Simulation summary

Crystal; Symmetry; Functional; Fröhlich polaron coupling constant αe of conduction-band electrons; Fröhlich polaron binding energy for electrons [meV]; Large-polaron mass m_pol (electrons) [m₀]; ⟨ħω_LO⟩ [meV]; Electronic dielectric constant used for the polaron calculation; ε_static (polaron model input)
indium oxide (In2O3); Pbcn, #60; r2SCAN meta-GGA; 0.87; 56.6; 0.208; 65; 4.68; 13.5